{"formula": "tetragonal In3Na", "sg": "I4/mmm", "xc": "HSE06", "unit cell volume (Z = 2) [Å³]": 207.0}
{"formula": "NP-LaPtSn", "xc": "r2SCAN", "volume of the unit cell [Å³]": 290.4, "number of atoms in the cell": 12, "volume per atom [Å³]": 24.20}
{"formula": "Sc4SbS2", "sg": "Cmcm", "xc": "HSE06", "unit-cell volume (28 atoms) [Å³]": 565.9}
{"formula": "CdZnS2", "sg": "P-4m2", "xc": "LDA+U", "cell volume V [Å³]": 84.74, "number of formula units Z": 1}
{"formula": "monoclinic CuInZn2", "sg": "P21/m", "xc": "r2SCAN", "unit cell volume [Å³]": 130.7, "number of formula units Z": 2}
{"formula": "orthorhombic CoCuHfRh", "sg": "Pmmm", "xc": "r2SCAN", "volume of the conventional unit cell (Z = 1) [Å³]": 55.40}
{"formula": "monoclinic FO4RuSr", "sg": "C2/m", "xc": "LDA", "cell volume V [Å³]": 503.5, "number of formula units Z": 4}
{"formula": "monoclinic HfMoN4Zr2", "sg": "C2", "xc": "PBEsol", "unit cell volume (32 atoms) [Å³]": 359.6}
{"formula": "trigonal SSeZn2", "sg": "P3m1", "xc": "Stillinger-Weber (force field)", "unit cell volume [Å³]": 85.70, "number of formula units Z": 1, "volume per atom [Å³]": 21.43}
{"formula": "1T-NbTe2", "xc": "vdW-DF3-opt1", "unit-cell volume [Å³]": 78.98, "number of formula units Z": 1}
{"formula": "IrCo4NiGa2", "sg": "R-3m", "xc": "PBEsol", "cell volume (hexagonal axes) [Å³]": 279.7, "number of atoms in the cell": 24}
{"formula": "Ti2MoS4Se2", "sg": "P-6m2", "xc": "rVV10", "volume of the unit cell (9 atoms) [Å³]": 185.1}
{"formula": "C8H22N8NiO10", "sg": "P-1", "xc": "r2SCAN+rVV10", "cell volume V [Å³]": 387.1, "number of atoms in the cell": 49}
{"formula": "MgCd3Te4", "sg": "Pm-3m", "xc": "TM", "cell volume V [Å³]": 214.8, "number of formula units Z": 1, "volume per atom [Å³]": 26.85}
{"formula": "monoclinic O5V2", "sg": "C2/m", "xc": "r2SCAN+rVV10", "conventional cell volume (14 atoms) [Å³]": 172.8}
{"formula": "tetragonal O3PbZr", "sg": "P4mm", "xc": "PBE", "unit cell volume [Å³]": 74.37, "number of formula units Z": 1}
{"formula": "Ni2PbGa2", "sg": "P63/mmc", "xc": "r2SCAN", "volume of the conventional unit cell [Å³]": 165.3, "number of formula units Z": 2}
{"formula": "trigonal AlGaInN3", "sg": "P3m1", "xc": "PBE", "conventional cell volume [Å³]": 153.1, "number of formula units Z": 2}
{"formula": "rhombohedral BH4Pd5", "sg": "R-3m", "xc": "r2SCAN", "unit cell volume (hexagonal axes) [Å³]": 294.3, "number of formula units Z": 3}
{"formula": "tetragonal O5Ta2", "sg": "I4/mmm", "xc": "optB88-vdW", "cell volume (14 atoms) [Å³]": 268.6, "volume per atom [Å³]": 19.19}
{"formula": "cubic Mn2NbTi", "sg": "Fm-3m", "xc": "r2SCAN", "unit cell volume [Å³]": 219.0, "number of atoms in the cell": 16}
{"formula": "cubic AgSbSn", "sg": "F-43m", "xc": "vdW-DF2", "unit cell volume (12 atoms) [Å³]": 365.4}
{"formula": "monoclinic ordered Mg0.6Zn0.3Cd0.1", "sg": "Cm", "xc": "PET-MAD-S 1.6 (machine-learned potential)", "cell volume [Å³]": 398.1, "number of atoms in the cell": 20, "volume per atom [Å³]": 19.90}
{"formula": "Ba4Ta6O13", "sg": "I4/mmm", "xc": "r2SCAN", "unit cell volume (Z = 2) [Å³]": 652.3, "volume per atom [Å³]": 14.18}